Simulation summary

Compound & Symmetry & Functional & Result \\
\hline
LuAl₂SbTe₆ & #6 & r2SCAN+D3 & density 5.67 g/cc; decomposition energy (negative if stable) 41 meV atom⁻¹ \\
BaYCo₂O₅ & #123 & r2SCAN+U & density 6.22 g/cc; electronic DOS g(EF) 0.10 per eV per atom \\